Calculated properties

When a vanadium(110)/rutile-type tin dioxide (100) stack is calculated with r2SCAN+rVV10 (remark: the interface didn't stay intact), the separation between the metal and substrate slabs is 1.13 Å.
We ran r2SCAN+rVV10 on a platinum(111)/hafnium oxide (001) (tetragonal zirconia type) stack and found that its separation between the metal and substrate slabs is 2.02 Å.
We ran r2SCAN+rVV10 on Ta(110) on MgTiO3(10−14) (ilmenite structure) and found that its separation between the metal and substrate slabs is 1.41 Å.
When Ir(001) on B-ended W2B(001) (CuAl2 structure) is calculated with r2SCAN+rVV10, the separation between the metal and substrate slabs is 1.42 Å.